Computed values

Na7TlCl8 (space group R-3m, #166) / r2SCAN+rVV10 / unit cell volume (hexagonal axes) 1090 Å³ / number of formula units Z 3
WMoO6 (space group P4/mmm) / DFT (PBE) / unit-cell volume 112.0 Å³ / number of formula units Z 1 / volume per atom 13.99 Å³
rock-salt SrS / DFT (PBE) / unit cell volume (8 atoms) 223.3 Å³ / volume per atom 27.92 Å³
HgPd3Te2 (space group P-3m1, #164) / r2SCAN+rVV10 / unit-cell volume 132.6 Å³ / number of formula units Z 1
L12 FeNi3 (space group Pm-3m) / optB88-vdW / volume of the unit cell (4 atoms) 43.96 Å³ / volume per atom 10.99 Å³
TiNb2Si2C5 (space group P3m1, #156) / PET-MAD-S 1.6 (machine-learned potential) / volume of the conventional unit cell 123.7 Å³ / number of atoms in the cell 10 / volume per atom 12.37 Å³
Ti2Nb2Ge3 (space group R-3m, #166) / DFT (PBEsol) / unit cell volume (hexagonal axes) 367.5 Å³ / number of atoms in the cell 21
CaClI (space group C2/m, #12) / HSE06+D3 / volume of the conventional unit cell 430.4 Å³ / number of formula units Z 4 / volume per atom 35.87 Å³
Ca2OBr2 (space group P21/c, #14) / r2SCAN meta-GGA / unit-cell volume 493.8 Å³ / number of atoms in the cell 20
Th2Ge2SiTe (space group Cmm2, #35) / r2SCAN meta-GGA / volume of the unit cell (Z = 8) 1188 Å³
NiMn(BO3)2 (space group R-3) / r2SCAN+U / conventional cell volume (hexagonal axes) 256.8 Å³ / number of formula units Z 3
W2MoSi3Ge3 (space group C2, #5) / DFT (PBEsol) / cell volume 253.4 Å³ / number of formula units Z 2 / volume per atom 14.08 Å³